DFT results

Cr2CP2 in C2/m, on the lattice of V2CP2 by PBEsol+DMFT => Sommerfeld parameter γ 14.915 mJ/(mol K²)
PtNi2In in I-4m2 by PBEsol+DMFT => Sommerfeld parameter γ 16.660 mJ/(mol K²)